Calculated properties

At the r²SCAN level, PaTcO5 in C2/c shows an unsigned on-site spin magnetic moment (Tc, w/ SOC) of 1.09 μ_B and a net spin moment with SOC of 1.99 μB per formula unit. According to r²SCAN, silver gold fluoride (Ag2AuF) in R3m has a Vzz(F) of 6.28 ×10²¹ V/m² and a F quadrupolar asymmetry parameter ηQ of 0.00. At the r2SCAN, against HSE06's band edges level, N_Se in BeInAl2AsSe4 in P1 shows an acceptor ionization energy of 0.56 eV and a deepest defect energy level (above the VBM or below the CBM, whichever is closer) of 0.56 eV. At the r²SCAN level, the (110) surface of WRu2Zn in Fm-3m shows a workfunction of 4.83 eV. At the r2SCAN + spin-orbit coupling level, electrons in CaAuBi in F-43m (remark: The undoped crystal's own electrons and holes change the coefficient by 10 μV/K or more up to 10²⁰ per cm³ at 300 K, up to 10²⁰ at 600 K and up to 10²¹ at 900 K, and the second set's often at heavier doping and lower temperature too. Those values hang on the overlap, and on giving electrons and holes the same relaxation time. r2SCAN can close a real gap. HSE06 gives these bands no gap) shows a Seebeck coefficient at 600 K and a carrier concentration of 1e+18 cm⁻³ of -56 μV/K, a Seebeck coefficient at 600 K and a carrier concentration of 1e+19 cm⁻³ of -56 μV/K, a Seebeck coefficient at 600 K and a carrier concentration of 1e+20 cm⁻³ of -54 μV/K and a Seebeck coefficient at 600 K and a carrier concentration of 1e+21 cm⁻³ of -37 μV/K. According to r²SCAN, magnesium zinc oxide (MgZn2O3) in Cc has an average longitudinal optical (LO) phonon energy of 74 meV. At the r²SCAN level, EuPd2Si2 in I4/mmm shows a N(EF) of 0.76 per eV per atom. According to r²SCAN, SrCuCr2O8 in P-1 (at 300 K) has a percentage ratio of third-order to harmonic forces under classical thermal sampling of 14, a percentage of the inverse lifetime of heat-carrying phonons due to four-phonon collisions of 19 and a percentage of lattice thermal conductivity from wave-like tunnelling of 28. At the r²SCAN level, manganese iridium germanide (Mn2IrGe) in P4/mmm (remark: without LO-TO splitting) shows a highest optical phonon frequency at Γ of 280 cm^-1. According to r²SCAN, intermetallic Co2CrGa in Fm-3m has an imaginary part of the interband dielectric function at 0.5 eV of 75, an imaginary part of the interband dielectric function at 0.75 eV of 40, an imaginary part of the interband dielectric function at 1 eV of 23, an imaginary part of the interband dielectric function at 1.25 eV of 16, an imaginary part of the interband dielectric function at 1.5 eV of 18 and an imaginary part of the interband dielectric function at 2 eV of 26. According to HSE06, a (010)-oriented surface of copper zinc fluoride (CuZnF4) in C2/c (terminated by 4 F over Zn, from the bulk band edges) has a valence band maximum below the vacuum level of 10.00 eV. According to RPA+ on r2SCAN's orbitals, Co migration by the interstitial mechanism in ZnS (zinc-blende, charge +2, unpaired electrons: 3) (remark: this method missed its lab check) has a 3D migration barrier of 0.74 eV. According to r²SCAN, anti-K2NiF4-type Ca4Bi2O has a magnetization M of 0.00 Bohr magnetons per atom. According to optPBE-vdW, intermetallic MgLaGa2 in P4/mmm has a formation energy from the elements of -0.40 eV atom⁻¹. At the r2SCAN+rVV10 with dielectric-dependent hybrid r2SCAN band edges level, the BP (110)/cubic GaN (110) heterointerface (remark: this method missed its lab check) shows a CBM of the film relative to the substrate of 0.83 eV. At the HSE06 level, Tl6MnTaS8 in P-43m shows a computed E_gap of 0.47 eV. At the r2SCAN and HSE06 level, SrMnOSe in P21/m shows an εs of 8.5. At the r2SCAN+rVV10 level, C20H18F8I2N4O2 in P-1 shows an I quadrupolar coupling magnitude of 2103 MHz and a highest NQR transition frequency for I of 631 MHz. According to r2SCAN with HSE06 band edges, the ZrO2/Al3Hf interface (remark: a learned potential made the glass; doubtful) has a p-type SBH of 4.22 eV. According to r²SCAN, strontium platinum aluminum germanide (SrPt2AlGe) in P4/nmm has a modulus of elasticity in shear of 25.9 GPa, an E of 71.7 GPa, a negative ratio of transverse to axial strain of 0.39, a density of 9.77 g/cc, a hydrostatic bulk modulus of 105 GPa and a universal anisotropic index of 4.0. According to r2SCAN with HSE06 band edges, Li_Zn in Zn4SeS3 in R3m (Wyckoff 3a (0, 0, 0.75), at the chemical potential limit that most favors the defect) has an E_f(q = +1, EF = E_VBM) of 1.74 eV, an E_f(q = 0, EF = E_VBM) of 0.99 eV and an E_f(q = -1, EF = E_VBM) of 1.12 eV. According to HSE06, Sr3MgN in Pm-3m has a lowest optical-branch frequency at the BZ center (negative for an imaginary mode) of 93.03 cm^-1. According to r²SCAN, V2WRh9 in R-3m (remark: metallic, and in good metals electrons carry most of the heat) has a K/μ of 1.89, a P-wave velocity VP of 6.33 km s⁻¹, a transverse acoustic velocity of 3.53 km s⁻¹, a Debye sound velocity vD of 3.93 km s⁻¹, a Debye temp. of 489 K and a κph,min of 1.3 W/m-K. At the r2SCAN+U+rVV10 level, indium chromium bromide (In4CrBr7) in C2/m shows an avg. Bader charge (In) of 0.77 e, an avg. Bader charge (Cr) of 1.39 e and an avg. Bader charge (Br) of -0.64 e. At the r2SCAN+rVV10 level, the (001) surface of C9H10AgNO2 in P21 (ending in H over H (out of CH), C (out of CH), H, C, C and CH) shows a surface energy γ of 0.13 J/m2. According to r²SCAN, Ta8Co in I4/mmm has an unsigned on-site spin magnetic moment (Co, w/ SOC) of 1.41 μ_B and a net spin moment with SOC of 0.56 μB per formula unit. At the r2SCAN+DMFT at 600 K level, tantalum technetium oxide (Ta2TcO7) in I-4m2 (double counting: following, bands: r2scan, kelvin: 600) shows a proportion of states on the magnetic ions at the poorer edge of the DMFT band gap, defined as 0 if the gap is absent or set by a broad band of 71 %. At the r2SCAN + spin-orbit coupling level, Cr2RhIr in Pmm2 shows a magnetic anisotropy constant K of 5.41 MJ/m³ and a magnetocrystalline anisotropy energy of 0.91 meV per magnetic atom. According to HSE06, C13H15Cl2NO3Ru in P-1 has a computed E_gap of 3.92 eV. According to r2SCAN+rVV10, manganese aluminum silicide (MnAlSi) in P4/mmm has a bulk modulus of 192 GPa. According to r²SCAN, strontium gallium ruthenium oxide (Sr6GaRu2O12) in C2/m (at 600 kelvin) has a median mean free path of heat carriers of 12 nm, a median velocity of the phonons responsible for heat conduction of 3.1 km s⁻¹ and a median lifetime of heat-carrying phonons of 4.0 ps. According to Meep, on r2SCAN, Ti5Ga2C3 in R-3m has a WGP extinction ratio at 365 nm of 30.0 dB and a transmission of the wire grid at 365 nm of 65 %.